First-principles data

At the HSE06 level, a neutral Si-on-Te antisite in Na2SiTeO6 (R3) (40-atom cell, from the pure elements) shows a formation enthalpy of -1.1 eV.
According to vdW-DF2, the point defect v_Pt^× (site 4 of 5) in GaPd3Pt12 (P4/mmm) (vs. pure elements, 32 atoms/cell) (remark: doubtful: it includes the strain energy of another functional's geometry) has a formation enthalpy of -0.8 eV.
At the r2SCAN level, the point defect Va_C^× in V2CS2 (P-3m1) (vs. pure elements, 35 atoms/cell) (remark: doubtful: it includes the strain energy of another functional's geometry) shows a formation enthalpy of 1.6 eV.
At the PBEsol level, the point defect Ge_i^× in VMgGe (P4/nmm) (vs. pure elements, 24 atoms/cell) shows a formation enthalpy of 2.5 eV.
At the r2SCAN level, the point defect v_O^× in orthorhombic W3In2O12 (8d (0.14, 0.08, 0.9), O-rich chemical potentials) shows a formation enthalpy of 4.8 eV.
According to r2SCAN+rVV10, the point defect La_i^× in NiLaO6At (P312) (vs. pure elements, 27 atoms/cell) has a formation enthalpy of -4.7 eV.
At the MACE-MPA-0 (machine-learned potential) level, the point defect La_Co^× in Co4LaCaP4 (P4/mmm) (vs. pure elements, 40 atoms/cell) shows a formation enthalpy of 3.5 eV.
According to r2SCAN, the point defect Va_Zn^× in α-V2Zn3O8 (4a site (0, 0, 0), Zn-rich conditions) has a formation enthalpy of 5.9 eV.
According to PBEsol, the point defect Fe_Al^× (site 2 of 2) in Al2Ir2Fe2MnTi (P-4m2) (vs. pure elements, 32 atoms/cell) has a formation enthalpy of 1.9 eV.
At the r2SCAN level, the point defect v_Sn^× in SnScO2 (R-3m) (vs. pure elements, 28 atoms/cell) shows a formation enthalpy of 0.7 eV.
At the r2SCAN level, a neutral Zr vacancy in Sc2Zr2N3 (C2/m) (Zr-rich) shows a formation enthalpy of 3.3 eV.
According to PBEsol, the point defect v_Pb^× (site 1 of 4) in Pb4Mg3S3Se4 (R3m) (vs. pure elements, 42 atoms/cell) (remark: doubtful: it relaxed to a cell whose proportions differ from the given one's by over 8%) has a formation enthalpy of 1.7 eV.
According to PET-OMat-S (machine-learned potential), a neutral Rh-on-Ga antisite (5-fold site) in LaRhGa3 (I4mm) (25-atom cell, from the pure elements) has a formation enthalpy of 0.2 eV.
At the r2SCAN level, a neutral O interstitial in Ag6Cu5Al (Amm2) (36-atom cell, from the pure elements) (remark: doubtful) shows a formation enthalpy of -2.6 eV.
At the r2SCAN+rVV10 level, the point defect Va_Rh^× (4-fold site) in Rh5VSc2B2 (P4/mbm) (vs. pure elements, 40 atoms/cell) shows a formation enthalpy of 2.8 eV.
At the PBEsol level, the point defect Cu_i^× in SnCdK2 (Cmcm) (vs. pure elements, 32 atoms/cell) shows a formation enthalpy of 1.2 eV.
At the r2SCAN level, the point defect v_Rh^× in RhFe7 (R-3m) (Fe-rich environment, 32 atoms per supercell) shows a formation enthalpy of 2.0 eV.
At the r2SCAN+D3(BJ) level, the point defect v_Cu^× (11-fold site) in Cu2Te (Cmcm) (Te-rich environment, 36 atoms per supercell) shows a formation enthalpy of 0.5 eV.
According to r2SCAN, a neutral N vacancy in Ba3MoN4 (Pbca) (site 8c at 0.07 0.02 0.35, N-rich) has a formation enthalpy of 2.9 eV.
According to vdW-DF2, the point defect B_i^× in Sn4As3S (Cmmm) (vs. pure elements, 32 atoms/cell) (remark: doubtful: it includes the strain energy of another functional's geometry) has a formation enthalpy of 2.8 eV.
At the HSE06 level, the point defect Pd_V^× in Au2Pd5V (I4/mmm) (vs. pure elements, 32 atoms/cell) (remark: doubtful: it includes the strain energy of another functional's geometry) shows a formation enthalpy of 0.8 eV.
According to r2SCAN+D3(BJ)-ATM+SOC, the point defect v_In^× in Ga3In2Sb5 (I-4m2) (vs. pure elements, 30 atoms/cell) (remark: doubtful: it includes the strain energy of another functional's geometry) has a formation enthalpy of 2.5 eV.
According to PBEsol, the point defect Al_P^× (site 4 of 4) in AlIn5P4As2 (Pm) (vs. pure elements, 24 atoms/cell) (remark: doubtful) has a formation enthalpy of 2.7 eV.
According to r2SCAN+rVV10, the point defect v_Ag^× in GaAg2BSe4 (I-4) (at the Ag-rich extreme) has a formation enthalpy of 0.4 eV.